BaNiNpS3 in Cmcm was studied in DFT (r2SCAN), where its vib. free energy (50 K) equals 31 meV per atom, its vib. free energy (100 K) equals 27 meV per atom, its vib. free energy (200 K) equals 8 meV per atom, its vib. free energy (298 K) equals -23 meV per atom, its vib. free energy (600 K) equals -158 meV per atom and its vib. free energy (1000 K) equals -398 meV per atom.

Within r²SCAN with HSE06 band edges, C on N's site in Mg4P6N12S in I-43m is found to have an unpaired electron count at charge +1 of 2, an unpaired electron count at charge 0 of 1 and an unpaired electron count at charge -1 of 0.00.